Computed values

1. KNaRhCl6 (space group P312, #149): r²SCAN+rVV10 unit cell volume 245.9 Å³, number of formula units Z 1
2. MnNi2Ag3 (space group Fd-3m, #227): r²SCAN cell volume 1395 Å³, number of atoms in the cell 96